First-principles data

Crystal & Symmetry & Theory & Result \\
\hline
Ag2ScSbO5 & C2 & r²SCAN+rVV10 & magnetic moment per formula unit 0.00 μB \\
V3W2 & P4_2/mnm & r2SCAN & net magnetic moment 0.00 μB per formula unit \\
ZnAu3GaSe4 & P4/nmm & r²SCAN+rVV10 & net magnetic moment per formula unit 0.00 μB \\
LaBe2B3O8 & Cc & r²SCAN+rVV10 & magnetic moment 0.00 μB/formula unit \\